DFT results

compound; symmetry; theory; remark; result
GeSi3; I-42d; DFT (PBEsol); -; conventional cell volume (16 atoms) 330.2 Å³
tetragonal BaInGaO4; I-4; r2SCANh; -; "conventional cell volume 241.6 Å³; number of formula units Z 2; volume per atom 17.26 Å³"
Mn4N; Pm-3m; DFT (r2SCAN); doubtful; conventional cell volume (5 atoms) 63.57 Å³
orthorhombic LuPt2Si; Pnma; DFT (r2SCAN); -; "conventional cell volume 269.3 Å³; number of atoms in the cell 16"
ScBN2; R3; r2SCAN+D3(BJ); -; conventional cell volume (hexagonal axes, Z = 9) 419.4 Å³
trigonal Hg3SSeTe; P3m1; Stillinger-Weber (force field); -; conventional cell volume (6 atoms) 172.3 Å³
orthorhombic Sb2GaP3; Immm; DFT (PBEsol); -; conventional cell volume (12 atoms) 237.3 Å³
rhombohedral ZrTaC; R3m; RPBE; -; "conventional cell volume (hexagonal axes, Z = 3) 141.6 Å³; volume per atom 15.73 Å³"
rhombohedral NaTa(BO3)2; R-3; DFT (r2SCAN); -; "conventional cell volume (hexagonal axes) 327.0 Å³; number of formula units Z 3"
Ta2Pd4Hg3; C2/m; DFT (PBEsol); -; "conventional cell volume (18 atoms) 301.2 Å³; volume per atom 16.73 Å³"
IrBiSe; P213; vdW-DF3-opt1; -; "conventional cell volume (12 atoms) 253.5 Å³; volume per atom 21.12 Å³"
Cd6HgTe7; R3m; Stillinger-Weber (force field); -; conventional cell volume (hexagonal axes, 42 atoms) 1425 Å³
orthorhombic Ti3Ni3In2Ga; Amm2; MACE-MPA-0 (machine-learned potential); -; conventional cell volume (18 atoms) 278.2 Å³
monoclinic PtCuO2; P2/m; DFT (r2SCAN); -; "conventional cell volume 95.84 Å³; number of formula units Z 2"
Sr2LaRh; R3m; r2SCAN+SOC; -; conventional cell volume (hexagonal axes, 12 atoms) 488.4 Å³
rhombohedral Zn2Sn2C3; R3m; SevenNet-l3i5 (machine-learned potential); -; conventional cell volume (hexagonal axes, Z = 3) 306.4 Å³
monoclinic Mg2Zn3O5; Cm; DFT (LDA); -; "conventional cell volume 232.2 Å³; number of atoms in the cell 20; volume per atom 11.61 Å³"
Li3Ti3As4; P-3m1; DFT (r2SCAN); -; conventional cell volume (10 atoms) 158.8 Å³
rock-salt CaO; Fm-3m; r2SCAN+U; -; "conventional cell volume 110.2 Å³; number of formula units Z 4"
monoclinic WI2Cl2; C2/m; r2SCAN+U+rVV10; -; conventional cell volume (Z = 2) 305.2 Å³
Ba4PbO5; I4; DFT (PBEsol); -; "conventional cell volume 401.1 Å³; number of atoms in the cell 20"
tetragonal YNb4TcRu4; P4/mmm; DFT (r2SCAN); -; conventional cell volume (Z = 1) 167.5 Å³
orthorhombic KTaTe3; Pnma; DFT (r2SCAN); -; "conventional cell volume 663.6 Å³; number of formula units Z 4"
orthorhombic Hf2S5; Cmcm; r2SCAN+rVV10; -; "conventional cell volume 657.4 Å³; number of formula units Z 4"
C8H6Br4; P-1; r2SCAN+rVV10; -; conventional cell volume (18 atoms) 257.9 Å³
ZrNbPt2; Amm2; DFT (r2SCAN); -; "conventional cell volume 140.7 Å³; number of formula units Z 2"
cubic Rb2CuScF6; Fm-3m; DFT (r2SCAN); -; "conventional cell volume (Z = 4) 614.4 Å³; volume per atom 15.36 Å³"
CaTaN2; R-3m; rev-vdW-DF2; -; "conventional cell volume (hexagonal axes) 144.2 Å³; number of atoms in the cell 12"
orthorhombic TiNbRu2; Cmcm; HISS; -; conventional cell volume (16 atoms) 236.7 Å³
trigonal GaAl2As3; P3m1; DFT (PBE); -; conventional cell volume (6 atoms) 142.3 Å³
CsCl-type CoSi; -; DFT (PBE); -; "conventional cell volume 21.58 Å³; number of atoms in the cell 2"
orthorhombic Co6OF11; Amm2; r2SCAN+U; -; "conventional cell volume 412.6 Å³; number of formula units Z 2"